crystal; space group; case; functional; result
ZrNi15In4; P4/mmm; -; r2SCAN; "5p orbital population per In atom (occupied states) 2.5; normalized first moment of the occupied In 5p projected density of states about EF -4.04 eV"
ScSBr; C2/m; -; HSE06+D3; lowest Γ-point phonon frequency excluding acoustic modes (imaginary reported as negative) 33.83 cm⁻¹
SiSe; Pmna; -; G₀W₀@r²SCAN (with r²SCAN's spin-orbit coupling added); "calculated G0W0+SOC direct band gap 1.66 eV; calculated difference between the direct and fundamental band gaps (G0W0+SOC) 0.00 eV"
VMo5Ge2; P-4m2; -; r2SCAN; B0 245 GPa
C10H4ClNO2S2; Pnma; -; r²SCAN+rVV10 shifted to the HSE06 gap; "a-axis refractive index at 589 nm 2.84; refractive index at 589 nm for light polarized along b 2.53; refractive index n in the crystallographic c direction at λ = 589 nm 2.82"
rorisite (CaClF); -; absolute temperature 300 K; r2SCAN; "a-axis phonon thermal conductivity κph 4.5 W/(m K); b-axis lattice thermal conductivity 4.5 W/(m K); lattice thermal conductivity along the c axis 2.0 W/(m K)"
ErRh3B; Pm-3m; -; r2SCAN; "5d orbital population per Er atom (occupied states) 1.9; normalized first moment of the occupied Er 5d projected density of states about EF -2.69 eV; 4d orbital population per Rh atom (occupied states) 8.3; normalized first moment of the occupied Rh 4d projected density of states about EF -2.61 eV; 2p orbital population per B atom (occupied states) 2.4; normalized first moment of the occupied B 2p projected density of states about EF -4.43 eV"
WTi2IrO8; Cmm2; F_{O} (site 2 of 4), with 6.25% fluorine; PBEsol+DMFT; "maximum long-time d-shell magnetic moment in the paramagnetic phase 0.055 μB; largest equal-time local magnetic moment of any d shell 1.212 μB"